r2SCAN+rVV10 run on Ag2ZnPtS4 in C2/m finished: total magnetic moment = 0.00 μB/formula unit